Calculated properties

orthorhombic InAl<sub>4</sub>P<sub>3</sub>As<sub>2</sub> in Imm2 / r²SCAN / unit cell volume (20 atoms): 447.4 Å³
cubic Nb<sub>4</sub>CuTe<sub>8</sub> in F-43m / PBEsol / unit cell volume: 1321 Å³ / number of atoms in the cell: 52 / volume per atom: 25.39 Å³
tetragonal Nb<sub>4</sub>V<sub>3</sub>Mn<sub>11</sub> in P4/mmm / PBEsol / unit cell volume: 223.4 Å³ / number of formula units Z: 1
rhombohedral BaTaP<sub>2</sub> in R-3m / r²SCAN / unit cell volume (hexagonal axes): 268.9 Å³ / number of formula units Z: 3 / volume per atom: 22.41 Å³
rhombohedral Cu<sub>2</sub>Ni<sub>3</sub>S<sub>4</sub> in R3m / r2SCAN+rVV10 / unit cell volume (hexagonal axes, 54 atoms): 772.7 Å³
hexagonal PdCuP in P-62m / PBEsol / unit cell volume (Z = 3): 118.8 Å³
orthorhombic K<sub>3</sub>AsS<sub>4</sub> in Pnma / r2SCAN+rVV10 / unit cell volume (32 atoms): 880.0 Å³
monoclinic HfZr<sub>2</sub>O in C2/c / LDA / unit cell volume (Z = 4): 268.2 Å³ / volume per atom: 16.76 Å³
tetragonal Ni<sub>8</sub>HgCdZn<sub>5</sub>Al<sub>2</sub> in I4mm / r²SCAN / unit cell volume: 427.4 Å³ / number of formula units Z: 2
tetragonal RhPt in I4<sub>1</sub>/amd / r2SCAN+D3(BJ) / unit cell volume (Z = 4): 114.5 Å³
orthorhombic Ba<sub>3</sub>SrSSe<sub>3</sub> in Pmmm / r2SCAN+D3(BJ)-ATM / unit cell volume: 271.2 Å³ / number of atoms in the cell: 8 / volume per atom: 33.90 Å³
trigonal SrCaAu<sub>2</sub>Sn<sub>2</sub> in P-3m1 / PBEsol / unit cell volume (6 atoms): 148.1 Å³ / volume per atom: 24.69 Å³